| Formula | Space group | Method | Result |
|---|---|---|---|
| KAgMnCl4 | P21/m | r2SCAN+U+rVV10 shifted to the HSE06 gap | refractive index n along [010] at λ = 589 nm 1.76; index of refraction at 47° to the a-axis for a wavelength of 589 nm 1.78; refractive index at 589 nm at 32° to the c axis 1.80 |
| Rb2Li2USe4 | C2/m, no. 12 | r2SCAN+rVV10 shifted to the HSE06 gap | refractive index at 589 nm at 6° to the c axis 2.10; refractive index at 589 nm nearly parallel to a* 2.21; refractive index at 589 nm for light polarized at 4° to b 2.24 |
| trigonal Li$_2$SeBr$_6$ | P$\bar{3}$1m, #162 | r2SCAN+rVV10 shifted to the HSE06 gap | n(E ⊥ c) at 589 nm 2.80; refractive index n$_c$ at 589 nm 2.68 |
| monoclinic LiMn$_2$F$_6$ | C2, #5 | r2SCAN+U shifted to the HSE06 gap | refractive index at 589 nm at 37° to the c axis 1.47; index of refraction at 35° to the a-axis for a wavelength of 589 nm 1.58; refractive index n along [010] at λ = 589 nm 1.77 |